At the DFT-r2SCAN level, AuMg4Sr in Pmma shows a net magnetic moment per formula unit of 0.00 μB.

According to r2SCAN+U, CaMnO4Se in P4/mmm has a net magnetic moment per formula unit of 0.00 μB.

According to DFT-r2SCAN, In7Lu27N35Zr in R3 has a net magnetic moment per formula unit of 0.00 μB.

According to DFT-r2SCAN, Ga3Mg2Ru in P63/mmc has a net magnetic moment per formula unit of 0.46 μB.

At the r2SCANh level, LiLuO8W2 in C2 shows a net magnetic moment per formula unit of 0.00 μB.

At the DFT-r2SCAN level, Ga3IrV12 in Pmmm shows a net magnetic moment per formula unit of 0.00 μB.

At the DFT-r2SCAN level, Ba2CO4 in Pnma shows a net magnetic moment per formula unit of 0.00 μB.

According to r2SCAN+rVV10, Al3LuSe6 in P622 has a net magnetic moment per formula unit of 0.00 μB.

At the r2SCAN+U+rVV10 level, Cl6NiPb2 in P21/c shows a net magnetic moment per formula unit of 0.00 μB.

At the DFT-r2SCAN level, AsSc5Se4 in I4/m shows a net magnetic moment per formula unit of 0.00 μB.

According to DFT-r2SCAN, Zr2Fe3Co in R-3m has a net magnetic moment per formula unit of 7.00 μB.

According to r2SCAN+U, K2CuMoF6 in P21/c (remark: the magnetic order is undecided) has a net magnetic moment per formula unit of 3.0 μB.

According to DFT-r2SCAN, Hf2PSe2 in R-3m has a net magnetic moment per formula unit of 0.00 μB.

At the DFT-PBEsol level, BaS3V in Pm-3m shows a net magnetic moment per formula unit of 0.33 μB.

According to DFT-r2SCAN, Sr2Bi in I4/mmm has a net magnetic moment per formula unit of 0.00 μB.

According to DFT-HSE06, Fe5Ge in P-3m1 has a net magnetic moment per formula unit of 14.14 μB.

At the DFT-PBE level, TaRu3C in Pm-3m shows a net magnetic moment per formula unit of 0.00 μB.

At the DFT-r2SCAN level, Cr12CsNb16Si6Te2V9 in P-6m2 shows a net magnetic moment per formula unit of 0.00 μB.

According to r2SCANh, Ca23O48PbPoW7 in P-1 has a net magnetic moment per formula unit of 0.00 μB.

According to DFT-r2SCAN, MnAgAu4Al2 in R-3m has a net magnetic moment per formula unit of 0.00 μB.

At the DFT-PBEsol level, CrPb3SeTe3 in R3m (remark: another spin order may be lower) shows a net magnetic moment per formula unit of 3.98 μB.

According to DFT-r2SCAN, Bi2Pt3Se2 in I213 has a net magnetic moment per formula unit of 0.00 μB.

According to DFT-PBEsol, Mn4Se2Te3Zn in I-4m2 (remark: another spin order may be lower) has a net magnetic moment per formula unit of 19.45 μB.

According to DFT-r2SCAN, Cs4Mg3CoF12 in R-3m (remark: another spin order may be lower) has a net magnetic moment per formula unit of 3.0 μB.

At the DFT-r2SCAN level, Ba5CdTa36O96 in C2 shows a net magnetic moment per formula unit of 0.00 μB.

At the r2SCAN+U level, Mn(VO)2(PO4)2·4H2O in I4/m shows a net magnetic moment per formula unit of 0.00 μB.

According to r2SCAN+rVV10, CdIn2GeAs4 in I-42m has a net magnetic moment per formula unit of 0.00 μB.

At the r2SCAN+rVV10 level, Cl2O6Sr in Fdd2 shows a net magnetic moment per formula unit of 0.00 μB.

According to DFT-PBEsol, AlRh2Sc in Fm-3m has a net magnetic moment per formula unit of 0.00 μB.

According to DFT-r2SCAN, CFe4Ga2Mn2 in P4/mmm has a net magnetic moment per formula unit of 16.50 μB.

At the r2SCAN+rVV10 level, C2H8Cl2CoN4S2 in Cc shows a net magnetic moment per formula unit of 3.00 μB.

According to TASK, Mn4FeAl2O in P-3m1 (remark: another spin order may be lower) has a net magnetic moment per formula unit of 16.59 μB.